NbAu4Ag (space group P4/mmm) was studied in DFT-PBEsol, where its volume of the unit cell equals 101.3 Å³ and its number of formula units Z equals 1. Within DFT-r2SCAN, Hf3Se4 (space group P63/m) is found to have a unit-cell volume (14 atoms) of 340.6 Å³. Al4P2AsSb (space group P3m1) was studied in PET-OMat-S (machine-learned potential), where its unit cell volume equals 189.1 Å³ and its number of formula units Z equals 1. Nb2ZrHf3N6 (space group P3m1) was studied in PET-OMat-S (machine-learned potential), where its volume of the unit cell equals 138.5 Å³ and its number of formula units Z equals 1. Within DFT-r2SCAN, InPd2Zr3 (space group P4/mmm) is found to have a cell volume of 118.1 Å³ and a number of formula units Z of 1. Sn5Si (space group P-3m1) was studied in DFT-PBE, where its cell volume equals 409.4 Å³, its number of atoms in the cell equals 12 and its volume per atom equals 34.12 Å³. beta-silver cadmium iodide (space group I-42m) was studied in BEEF-vdW, where its cell volume (14 atoms) equals 584.6 Å³ and its volume per atom equals 41.76 Å³. Sc4C3 (space group I-43d) was studied in r²SCAN+rVV10, where its volume of the conventional unit cell equals 370.4 Å³, its number of formula units Z equals 4 and its volume per atom equals 13.23 Å³.